Crystal & Space group & System & Theory & Theoretical band gap [eV] \\
\hline
C$_{8}$H$_{8}$O$_{2}$Te$_{2}$ & P$\bar{1}$ & (001) biaxial strain, ε = +0.5% & HSE06+D3 & 1.2 \\